Computed values

With r2SCAN meta-GGA, we obtain for tetragonal cerium manganese silicide (CeMn2Si2) (I4/mmm, No. 139) a conventional cell volume of 175.9 Å³ and a number of formula units Z of 2. Calculations on LiTaTe2 (P63/mmc) with SCAN0 yield a conventional cell volume of 175.9 Å³ and a number of formula units Z of 2. With MACE-MPA-0 (machine-learned potential), we obtain for Nb2C (P-3m1) a conventional cell volume (Z = 1) of 42.18 Å³. Calculations on orthorhombic scandium aluminum nitride (Sc5Al3N8) (Immm, No. 71) with DFT (PBEsol) yield a conventional cell volume of 327.0 Å³, a number of formula units Z of 2 and a volume per atom of 10.22 Å³. Calculations on Au4InSn2 (Pbam) with r2SCAN meta-GGA yield a conventional cell volume of 317.5 Å³, a number of formula units Z of 2 and a volume per atom of 22.68 Å³. Calculations on rhombohedral Co2Ga2GeSb (R3m, No. 160) with DFT (PBEsol) yield a conventional cell volume (hexagonal axes) of 282.8 Å³ and a number of atoms in the cell of 18. Calculations on monoclinic bismuth tantalum chloride (BiTaCl8) (C2/c, No. 15) with rev-vdW-DF2 yield a conventional cell volume (Z = 4) of 1249 Å³. With BEEF-vdW, we obtain for tetragonal strontium gold antimonide (Sr4Au3Sb) (I4/mmm, No. 139) a conventional cell volume of 491.0 Å³ and a number of atoms in the cell of 16. Calculations on Hf2TiCu3Ga3 (Amm2) with DFT (PBEsol) yield a conventional cell volume (18 atoms) of 271.9 Å³ and a volume per atom of 15.10 Å³. Calculations on hexagonal zirconium zinc antimonide (Zr5ZnSb3) (P6_3/mcm, No. 193) with r2SCAN meta-GGA yield a conventional cell volume (18 atoms) of 377.6 Å³ and a volume per atom of 20.98 Å³. With rVV10, we obtain for AlOCl (Pmmn) a conventional cell volume (Z = 2) of 90.54 Å³ and a volume per atom of 15.09 Å³. Calculations on cubic Ni3Cd2Si3As6 (I-43m, No. 217) with DFT (PBE) yield a conventional cell volume of 1055 Å³, a number of formula units Z of 4 and a volume per atom of 18.84 Å³. With rigid-ion Morse (force field), we obtain for tetragonal BaCaTiSnO6 (I-4, No. 82) a conventional cell volume (20 atoms) of 254.8 Å³. With DFT (PBE), we obtain for perovskite potassium bismuthate a conventional cell volume of 78.36 Å³ and a number of atoms in the cell of 5. With PBEsol+U, we obtain for KLaTi2O6 (P4/mmm) a conventional cell volume (Z = 1) of 118.4 Å³. Calculations on MnP-type PdGe (Pnma) with DFT (PBEsol) yield a conventional cell volume of 126.6 Å³ and a number of atoms in the cell of 8.